Calculations on Co3Ag2Cu2 (space group I4mm) with EAM (force field) yield a conventional cell volume (Z = 2) of 186.8 Å³.

Calculations on La2N (space group R-3m, #166) with PBEsol yield a conventional cell volume (hexagonal axes, Z = 3) of 227.8 Å³.

With r²SCAN+D3(BJ), we obtain for BaCu2O2 (space group I41/amd, #141) a conventional cell volume (Z = 4) of 323.8 Å³.

With PBE, we obtain for GaAlO3 (space group R-3, #148) a conventional cell volume (hexagonal axes, 30 atoms) of 282.8 Å³ and a volume per atom of 9.425 Å³.